Computed values

Q: What does GGA-PBEsol give for Ba1 Co1 O6 Sc1 in P312?
A: The cell volume V (9 atoms) is 131.6 Å³.

Q: What does DFT-LDA give for hcp indium metal?
A: The unit-cell volume (2 atoms) is 49.24 Å³ and the volume per atom is 24.62 Å³.

Q: What does GGA-PBEsol give for Ag3 La4 Pd1 in Pmm2?
A: The unit-cell volume is 213.1 Å³ and the number of atoms in the cell is 8.

Q: What does Vashishta (force field) give for silicon(IV) oxide in Cc?
A: The unit cell volume (Z = 8) is 346.2 Å³.

Task: estimate the r2SCAN+rVV10 result for potassium hexachloroniobate(V) in R3.
Answer: unit-cell volume (hexagonal axes, 24 atoms) 691.2 Å³

Q: What does r2SCAN+rVV10 give for Al1 As3 V2 in I4/mmm?
A: The volume of the unit cell is 206.8 Å³, the number of atoms in the cell is 12 and the volume per atom is 17.23 Å³.

Task: estimate the r2SCAN meta-GGA result for rhombohedral Sb in R-3m.
Answer: unit cell volume (hexagonal axes, 6 atoms) 189.9 Å³

Q: What does r2SCAN+rVV10 give for WO3 in Pnma?
A: The cell volume V (16 atoms) is 196.0 Å³.

Q: What does revPBE0 give for Al4 As6 B1 In1 in P3m1?
A: The unit cell volume (Z = 1) is 269.1 Å³ and the volume per atom is 22.42 Å³.

Task: estimate the r2SCAN meta-GGA result for Cd1 Cu2 O3 in Pmmn.
Answer: volume of the unit cell 141.8 Å³ and number of formula units Z 2

Task: estimate the WC result for Cu2 Ge2 La1 in I4/mmm.
Answer: unit cell volume 177.3 Å³ and number of formula units Z 2

Q: What does r2SCAN meta-GGA give for C1 Si2 Th1 Ti2 in P4/mmm?
A: The volume of the conventional unit cell is 98.94 Å³ and the number of formula units Z is 1.

Q: What does MACE-MPA-0 (machine-learned potential) give for zinc metal in Cmcm?
A: The unit-cell volume (4 atoms) is 60.73 Å³.

Q: What does BLYP give for Ag1 Ni2 Sn2 in P3m1?
A: The cell volume (5 atoms) is 93.93 Å³ and the volume per atom is 18.79 Å³.

Q: What does r2SCAN meta-GGA give for CdAlInGeSbAs3 in P1?
A: The cell volume (Z = 1) is 214.9 Å³.

Task: estimate the r2SCAN meta-GGA result for neptunium diarsenide in P4/nmm.
Answer: unit-cell volume (6 atoms) 131.1 Å³